Computed values

Mo1 P1 in P3m1, point defect Pt_Mo, 1 in 18 by r²SCAN+SOC → density of states within about 0.4 eV of the Fermi level 0.374 states/eV per atom